Computed values

PBE+U predicts that Cr2PtO5 (No. 63) has a conventional cell volume of 385.0 Å³ and a number of atoms in the cell of 32.
r2SCAN+rVV10 gives YHBr2 (P63/mmc) a conventional cell volume of 177.0 Å³ and a number of atoms in the cell of 8.